Task: estimate the DFT-LDA result for the point defect V_S^0 (site 3 of 4) in a sheet of Mo3S4Te2 (27-atom cell, from the pure elements) (remark: doubtful: it includes the strain energy of another functional's geometry).
Answer: formation energy 3.56 eV

Task: estimate the SevenNet-0+D3(BJ) (machine-learned potential) result for the point defect V_Ge^0 (site 2 of 3) in ordered Ge1.5Si1.5N4 (Pm) (28-atom cell, from the pure elements).
Answer: formation energy 8.82 eV

Task: estimate the PET-OMat-S (machine-learned potential) result for a neutral C interstitial in C5Si (P3m1) (under +0.75% of biaxial strain in the (0001) plane ({111} on the underlying cubic axes), 54-atom cell, Si-rich).
Answer: formation energy 4.51 eV

Task: estimate the r2SCAN meta-GGA result for a neutral C vacancy (site 2 of 4) in SnSi3C4 (P3m1) (32-atom cell, from the pure elements) (remark: doubtful: it includes the strain energy of another functional's geometry).
Answer: formation energy 0.49 eV

Q: What does DFT-LDA give for a neutral Pb vacancy in PbSnSe2Te (R3m) (35-atom cell, from the pure elements) (remark: doubtful: it includes the strain energy of another functional's geometry)?
A: The formation energy is 2.21 eV.

Q: What does DFT (PBE) give for a neutral Zr vacancy in cubic ZrO2 (Fm-3m) (24-atom cell, Zr-rich)?
A: The formation energy is 15.73 eV.

Task: estimate the SevenNet-l3i5 (machine-learned potential) result for the point defect V_O^0 (site 3 of 4) in TaNbP2O10 (P4mm) (28-atom cell, from the pure elements).
Answer: formation energy 6.15 eV

Task: estimate the DFT (PBE) result for a neutral Si vacancy (site 2 of 4) in TiNbSi4 (Amm2) (30-atom cell, from the pure elements) (remark: doubtful: it includes the strain energy of another functional's geometry).
Answer: formation energy -0.26 eV

Q: What does SevenNet-0 (machine-learned potential) give for the point defect V_Cr^0 in O3-potassium chromium disulfide (28-atom cell, from the pure elements)?
A: The formation energy is 3.34 eV.

Q: What does DFT-LDA give for the point defect Mo_i^0 in TiMoN (P31m) (27-atom cell, from the pure elements) (remark: doubtful: it includes the strain energy of another functional's geometry)?
A: The formation energy is 6.09 eV.

Q: What does DFT (PBE) give for the point defect V_O^0 (3-fold site) in a sheet of palladium selenite (20-atom cell, from the pure elements)?
A: The formation energy is 2.04 eV.

Q: What does r²SCAN+rVV10 give for the point defect V_Zr^0 (4-fold site) in Zr2N2O (P2_1/m) (40-atom cell, from the pure elements) (remark: doubtful)?
A: The formation energy is 11.53 eV.

Q: What does r2SCAN meta-GGA give for the point defect V_Ag^0 in AgAuS2 (C2/m) (Ag-rich)?
A: The formation energy is 1.07 eV.

Q: What does PBE+D3(BJ) give for the point defect Al_In^0 in InGaAl2N4 (Pm) (32-atom cell, from the pure elements) (remark: doubtful: it includes the strain energy of another functional's geometry)?
A: The formation energy is -3.45 eV.

Q: What does r2SCAN meta-GGA give for a neutral Si vacancy in HP1-SiS2 (P21/c) (Si-rich)?
A: The formation energy is 4.44 eV.

Task: estimate the r2SCAN meta-GGA result for the point defect V_Ru^0 in RuPdSi4 (R-3m) (24-atom cell, from the pure elements) (remark: doubtful: it includes the strain energy of another functional's geometry).
Answer: formation energy 1.69 eV

Task: estimate the r²SCAN+rVV10 result for the point defect V_Sr^0 in cubic strontium titanium oxide (40-atom cell, from the pure elements) (remark: doubtful: it includes the strain energy of another functional's geometry).
Answer: formation energy 9.89 eV

Task: estimate the DFT (PBE) result for the point defect V_N^0 (site 1 of 2) in beta-germanium(IV) nitride (P6_3/m) (28-atom cell, Ge-rich) (remark: doubtful: it includes the strain energy of another functional's geometry).
Answer: formation energy 2.37 eV

Q: What does DFT-LDA give for the point defect V_Cr^0 (site 2 of 2) in MoCr3B4 (Amm2) (24-atom cell, from the pure elements) (remark: doubtful: it includes the strain energy of another functional's geometry)?
A: The formation energy is 2.82 eV.

Task: estimate the PBE+D3(BJ) result for the point defect Se_i^0 in caesium selenide (Pnma) (24-atom cell, Cs-rich) (remark: doubtful: it includes the strain energy of another functional's geometry).
Answer: formation energy 3.29 eV

Q: What does DFT (PBE) give for the point defect V_Pt^0 (site 1 of 6) in ordered PtGe0.375Si0.625 (Pm) (32-atom cell, from the pure elements)?
A: The formation energy is 1.60 eV.

Task: estimate the DFT-LDA result for the point defect V_S^0 (site 2 of 5) in Cu6SeS5 (P3m1) (36-atom cell, from the pure elements) (remark: doubtful: it includes the strain energy of another functional's geometry).
Answer: formation energy 2.17 eV

Task: estimate the PET-MAD-S 1.6 (machine-learned potential) result for the point defect V_Si^0 in Si4GeC3 (P-43m) (32-atom cell, from the pure elements).
Answer: formation energy 1.80 eV

Task: estimate the DFT (PBE) result for a neutral Zn interstitial in Mg3ZnO4 (P-6m2) (32-atom cell, from the pure elements).
Answer: formation energy 5.23 eV